Calculated properties

[r2SCAN+rVV10] RbSrBiBr6 (P-31c): Sr quadrupolar coupling constant CQ (absolute value) = 9.53 MHz, highest nuclear quadrupole resonance frequency of strontium = 1.59 MHz, principal component of the electric field gradient at the bismuth site = -0.37 ×10²¹ V/m², Bi quadrupolar asymmetry parameter ηQ = 0.00, Bi quadrupolar coupling constant CQ (absolute value) = 3.76 MHz, highest nuclear quadrupole resonance frequency of bismuth = 0.627 MHz
[RS-DDH+SOC] Rb2BiSbO4 (C2), +3% uniaxial strain along [100]: theoretical minimum direct band gap = 3.806 eV
[r2SCAN+SOC] YbCd2Sb2 (P-3m1), electrons (remark: The undoped crystal's own electrons and holes change the coefficient by 10 μV/K or more up to 10²⁰ per cm³ at 300 K, up to 10²⁰ at 600 K and up to 10²¹ at 900 K, and the second set's often at heavier doping and lower temperature too. Those values hang on the overlap, and on giving electrons and holes the same relaxation time. r2SCAN can close a real gap): thermoelectric power (TEP) at 300 K with doping of 1e+18 per cubic centimetre = -46 uV/K, thermoelectric power (TEP) at 300 K with doping of 1e+19 per cubic centimetre = -46 uV/K, thermoelectric power (TEP) at 300 K with doping of 1e+20 per cubic centimetre = -45 uV/K, thermoelectric power (TEP) at 300 K with doping of 1e+21 per cubic centimetre = -32 uV/K
[r2SCAN] Y12Ni5In (Immm): indium 5p occupation number per atom = 2.7, DOS-weighted average of E − EF over occupied In 5p states = -1.53 eV
[r2SCAN with HSE06 band edges] Ba3AlF9 (Pnma), S on the F site, site 4c at 0.36 0.25 0.65, in the growth that favours it most (remark: further charges may be stable): defect formation energy at the valence band maximum (q = +3) = -6.96 eV, defect formation energy at the valence band maximum (q = +2) = -3.90 eV, defect formation energy at the valence band maximum (q = 0) = 1.86 eV, defect formation energy at the valence band maximum (q = -1) = 6.03 eV
[r2SCAN+rVV10] CuAlCOCl4 (P-1), (011) face, top layer O (out of OCl), then C, Cl (out of OCl) and Cu: isotropic part of the surface stress tensor (positive for tension) = 0.0 N/m
[r2SCAN+U] Ti24Ta2O53 (C2) (remark: the crystal is unstable): decomposition energy per O2 released = 2.64 eV per molecule
[r2SCAN] Ag3Au (I4/mmm): free-carrier plasma frequency = 8.46 eV, Fermi-surface rms average of vF = 13.7 ×10⁵ m/s, ρ·λ = 9.55 ×10⁻¹⁶ Ω m², lowest plasma frequency ωp = 8.37 eV, largest intraband plasma frequency = 8.65 eV, ρλ product along the best axis = 9.05 ×10⁻¹⁶ Ω m²
[HSE06] Ta4Mo (R-3m), +0.75% uniaxial strain along [11-20]: near-Fermi-level density of states (DOS, window half-width ≈ 0.2 eV) = 0.841 states/eV per atom, strain energy per atom = 0.520 meV atom⁻¹, uniaxial stress σ (positive in tension) = 1.365 GPa
[r2SCAN] ScTaMn4 (R3m): D_calc = 8.30 g/cc, energy above the convex hull of competing phases = 86 meV atom⁻¹, E_coh per atom = 4.18 eV/atom, DOS at EF = 0.55 per eV per atom
[HSE06] CaLaNi2Si4 (Amm2): formation energy = -0.71 eV/atom
[r2SCAN] YCuZnAs2 (P3m1): shear modulus of elasticity = 35.6 GPa, elastic modulus = 94.0 GPa, Poisson ratio (ν) = 0.32, D_calc = 6.27 g/cc, incompressibility K = 86.7 GPa, A^U = 2.4